DFT results

1. RbKNaRhH6 (P3m1): r2SCAN unit cell volume (Z = 1) 171.4 Å³
2. rock-salt ScSb (Fm-3m): PBEsol unit cell volume (8 atoms) 196.0 Å³, volume per atom 24.50 Å³
3. EuAu2Ge2 (Fmmm): PBEsol unit cell volume 402.5 Å³, number of atoms in the cell 20
4. monoclinic Rh4Y3CeP4 (#5): PBEsol unit-cell volume 436.4 Å³, number of atoms in the cell 24